Simulation summary

We ran GGA-PBEsol on Ti₃RuCu₄ [#123] and found that its V/N is 13.2 Å³ per atom.

We ran r2SCAN meta-GGA on Ti₄NbNi₅Sn₅ [#160] and found that its bulk resistivity times mean free path along the axis where the product is largest is 109 ×10⁻¹⁶ Ω m².

When TaRh [#11] is calculated with optB86b-vdW, the N(E) within ~0.2 eV of E_F is 0.693 states/eV per atom and the mean carrier speed at the Fermi energy is 4.512 10⁵ m/s.

We ran HSE06 hybrid DFT on RbCeGaS4 [P21/m] and found that its theoretical smallest direct gap is 1.31 eV and its theoretical band gap in the presence of spin-orbit coupling is 1.21 eV.

When Hf₂O₃S [#129] is calculated with r2SCAN+rVV10, the magnetization M is 0.00 μB per atom.

We ran r2SCAN with HSE06 band edges on a germanium self-interstitial in K₂GeF₆ [#164] (optimal growth conditions for forming the defect) and found that its formation energy (charge +2, Fermi level at VBM) is -5.66 eV, its formation energy (charge +1, Fermi level at VBM) is -0.42 eV, its formation energy (charge 0, Fermi level at VBM) is 4.31 eV, its formation energy (charge -1, Fermi level at VBM) is 11.60 eV and its formation energy (charge -2, Fermi level at VBM) is 19.22 eV.

We ran r2SCAN meta-GGA on HfZrO₄ [#115] (remark: signs depend on the cell's orientation) and found that its SHG coefficient d31 is 1.01 pm/V.

When Sb on La's site in LaSbS2Br2 [P21/c] (site 4e at 0.38 0.62 0.26, in the growth that favours it most) is calculated with r2SCAN+rVV10 with HSE06 band edges (remark: further charges may be stable), the formation energy (charge 0, Fermi level at VBM) is 0.59 eV, the formation energy (charge -1, Fermi level at VBM) is 2.74 eV and the formation energy (charge -2, Fermi level at VBM) is 5.37 eV.

When CoCu5Al [I4mm] is calculated with r2SCAN meta-GGA, the N(E) within ~0.2 eV of E_F is 0.359 states/eV per atom, the spin polarization P close to the Fermi level is -19.93 % and the maximum spin magnetic moment on a single atom is 1.961 Bohr magnetons.

When IrPtZn2 [P4/mmm] is calculated with r2SCAN meta-GGA, the imaginary part of the dielectric constant due to interband transitions at 0.5 eV is 35, the imaginary part of the dielectric constant due to interband transitions at 0.75 eV is 31, the imaginary part of the dielectric constant due to interband transitions at 1 eV is 26, the imaginary part of the dielectric constant due to interband transitions at 1.25 eV is 24, the imaginary part of the dielectric constant due to interband transitions at 1.5 eV is 26 and the imaginary part of the dielectric constant due to interband transitions at 2 eV is 18.

We ran r2SCAN meta-GGA on SrFe₄P₁₂ [#204] and found that its formation energy is -0.47 eV/atom.

We ran r2SCAN meta-GGA on TiV2O7 [Pa-3] and found that its Fröhlich coupling constant α for electrons is 2.26, its electron-polaron binding energy E_b is 196 meV and its mean energy of the longitudinal polar phonons is 84 meV.

We ran r2SCAN meta-GGA on a lanthanum–strontium defect pair (La_Hf–Sr_Hf) in monoclinic HfO₂ (remark: the host may rearrange around La_Hf–Sr_Hf(0); the host may rearrange around La_Hf–Sr_Hf(-1)) and found that its (0/-1) acceptor level above the valence band is 0.26 eV.

We ran r2SCAN meta-GGA on Ba₄La₂RuSbO₁₂ [#12] and found that its valence-band separation E_v1 − E_v2 within the VBM spin channel is 0.03 eV.

When K₂CrNp₂Se₆ [#12] is calculated with r2SCAN+rVV10, the magnetization M is 0.91 μB per atom.

We ran PBEsol+DMFT at 600 K with J = 0.45 eV and a fixed double counting on TiMo4Co3 [R-3m] (j: 0.45, double counting: fixed, kelvin: 600) and found that its smaller of the magnetic-ion shares of the valence and conduction band edge states in DMFT, taken as 0 when no gap exists or a wide band sets it is 0.00 %.